Crystal & System & Theory & (2+/+) level relative to the valence band maximum [eV] & (2+/+) level's depth below the conduction band minimum [eV] & (+/0) level relative to the valence band maximum [eV] & (+/0) level's depth below the conduction band minimum [eV] & (0/-) level relative to the valence band maximum [eV] & (0/-) level's depth below the conduction band minimum [eV] \\
\hline
orthorhombic BeSiN2 & nitrogen self-interstitial & r²SCAN with HSE06 band edges & 0.84 & 5.66 & 2.39 & 4.11 & 3.50 & 3.00 \\